Be2SnGeBi2As2 (C2) was studied in PET-OMAD-S (machine-learned potential), where its formation enthalpy equals 0.08 eV atom⁻¹. Within RPA+ on HSE06's orbitals, carbon diffusing interstitially in strontium titanate (SrTiO₃) (tetragonal, 4+ charge state) (remark: r2SCAN's value in the smaller cell, where this and the later corrections are taken, differs from the larger cell's by 0.23 eV; this method missed its lab check) is found to have a migration energy for three-dimensional diffusion of 2.20 eV. A (001)-oriented surface of V₄AgTe₈ (F4̄3m) (10.9 Å film) was studied in DFT (LDA), where its near-Fermi-level density of states (DOS, window half-width ≈ 0.2 eV) equals 0.665 states/eV per atom, its spin polarization near EF equals 50.97 % and its max. atomic spin moment ms equals 1.585 μB. Within hybrid DFT (HSE06), LuCrO₄ (I4₁22) is found to have an ε∞ of 4.21, an optical refractive index of 2.05, a linear birefringence of 0.225, a sub-gap reflectivity R of 0.119 and an optical polarizability of 9.34 Å³ per formula unit.